First-principles data

crystal & space group & theory & result \\
\hline
monoclinic CoTh$_{4}$Se$_{2}$S & P2/m & r²SCAN+rVV10 & nearest neighbours (Co–Th) 2.72 Å; nearest neighbours (Th–S) 2.85 Å; nearest neighbours (Th–Se) 2.99 Å \\
rhombohedral MgOsF$_{6}$ & R$\bar{3}$ & r²SCAN & nearest neighbours (Os–F) 1.95 Å; nearest neighbours (Mg–F) 1.98 Å \\
SrGaGe & P3m1 & r²SCAN & nearest neighbours (Ga–Ge) 2.50 Å; nearest neighbours (Sr–Ga) 3.26 Å \\
cubic Fr$_{2}$NaYCl$_{6}$ & Fm$\bar{3}$m & r²SCAN+rVV10 & nearest neighbours (Y–Cl) 2.62 Å; nearest neighbours (Na–Cl) 2.73 Å; nearest neighbours (Fr–Cl) 3.78 Å \\
triclinic MgMn$_{5}$Ti(PO$_{4}$)$_{6}$ & P1 & r²SCAN+U & nearest neighbours (P–O) 1.50 Å; nearest neighbours (Ti–O) 1.82 Å; nearest neighbours (Mn–O) 1.85 Å; nearest neighbours (Mg–O) 1.95 Å \\
orthorhombic Zr$_{7}$Co$_{2}$Se$_{2}$ & Imm2 & r²SCAN & nearest neighbours (Zr–Co) 2.55 Å; nearest neighbours (Zr–Se) 2.81 Å \\
CsRb2CrCl8 & P2/m & r²SCAN+U+rVV10 & nearest neighbours (Cr–Cl) 2.32 Å; nearest neighbours (Cl–Cl) 2.59 Å; nearest neighbours (Rb–Cl) 3.19 Å; nearest neighbours (Cs–Cl) 3.67 Å \\
Ir2Al5 & P63/mmc & r²SCAN & nearest neighbours (Ir–Al) 2.47 Å; nearest neighbours (Al–Al) 2.66 Å \\
rhombohedral TlLa(SO$_{4}$)$_{2}$ & R$\bar{3}$m & r²SCAN & nearest neighbours (S–O) 1.48 Å; nearest neighbours (La–O) 2.51 Å; nearest neighbours (Tl–O) 3.14 Å \\
La3SbTe2 & C2/c & r²SCAN+rVV10 & nearest neighbours (La–Sb) 3.20 Å; nearest neighbours (La–Te) 3.24 Å \\
orthorhombic CaCu$_{2}$O$_{3}$ & Pmmn & r²SCAN & nearest neighbours (Cu–O) 1.87 Å; nearest neighbours (Ca–O) 2.23 Å \\
cubic LuIn$_{3}$ & Pm$\bar{3}$m & r²SCAN & nearest neighbours (Lu–In) 3.22 Å \\
tetragonal Ca$_{2}$Pt$_{4}$AgGe$_{3}$ & P$\bar{4}$m2 & r²SCAN & nearest neighbours (Pt–Ge) 2.39 Å; nearest neighbours (Pt–Ag) 2.65 Å; nearest neighbours (Ca–Pt) 3.15 Å \\
Zr3Ni2PdZn3 & P-62m & r²SCAN & nearest neighbours (Pd–Zn) 2.56 Å; nearest neighbours (Ni–Zn) 2.57 Å; nearest neighbours (Zr–Ni) 2.72 Å \\
rhombohedral Sc$_{4}$PtCu$_{2}$Zn & R$\bar{3}$m & r²SCAN & nearest neighbours (Sc–Cu) 2.77 Å; nearest neighbours (Sc–Pt) 2.79 Å; nearest neighbours (Sc–Zn) 2.85 Å \\
rhombohedral CaAcPS & R3m & r²SCAN+rVV10 & nearest neighbours (Ca–P) 2.96 Å; nearest neighbours (Ca–S) 2.99 Å; nearest neighbours (Ac–P) 3.00 Å \\
Ag3(SO4)Cl & P-43m & r²SCAN & nearest neighbours (S–O) 1.49 Å; nearest neighbours (Ag–Cl) 2.60 Å \\
Sr5In2Sn & I4/mcm & r²SCAN & nearest neighbours (In–In) 2.81 Å; nearest neighbours (Sr–In) 3.48 Å; nearest neighbours (Sr–Sn) 3.64 Å \\
monoclinic LiCrGeTe$_{3}$ & P2$_{1}$/m & r²SCAN+rVV10 & nearest neighbours (Ge–Te) 2.70 Å; nearest neighbours (Cr–Te) 2.76 Å; nearest neighbours (Li–Te) 2.91 Å \\
TiRu4Ga3 & I4/mmm & r²SCAN & nearest neighbours (Ru–Ga) 2.58 Å; nearest neighbours (Ti–Ru) 2.63 Å \\
monoclinic PtCuGa & C2/m & r²SCAN & nearest neighbours (Pt–Ga) 2.50 Å; nearest neighbours (Cu–Cu) 2.60 Å \\
triclinic CsCr$_{2}$ThO$_{8}$ & P$\bar{1}$ & r²SCAN+U & nearest neighbours (Cr–O) 1.59 Å; nearest neighbours (Th–O) 2.19 Å; nearest neighbours (Cs–O) 3.25 Å \\
Rh2Zr2O7 & Fd-3m & r²SCAN & nearest neighbours (Rh–O) 2.04 Å; nearest neighbours (Zr–O) 2.14 Å \\
rhombohedral SrYTe$_{2}$ & R$\bar{3}$m & r²SCAN+rVV10 & nearest neighbours (Y–Te) 3.11 Å; nearest neighbours (Sr–Te) 3.26 Å \\